With PET-OMAD-S (machine-learned potential), we obtain for YWN3 (Ama2) a unit cell volume (Z = 4) of 292.2 Å³.
With HSE06, we obtain for Li2CaGe (Pmmn) a unit cell volume of 168.3 Å³, a number of atoms in the cell of 8 and a volume per atom of 21.04 Å³.
With PBEsol, we obtain for TiGe3Si2N8 (Pm) a unit cell volume of 167.3 Å³, a number of formula units Z of 1 and a volume per atom of 11.95 Å³.
With PET-OMat-S (machine-learned potential), we obtain for Ca2Co3NiSi4 (C222) a unit cell volume of 301.3 Å³, a number of formula units Z of 2 and a volume per atom of 15.06 Å³.